Calculated properties

LDA, by a search for non-collinear orders gives Mn4Si in I4/m a net magnetisation with non-collinear spins allowed of 0.00 μB per formula unit.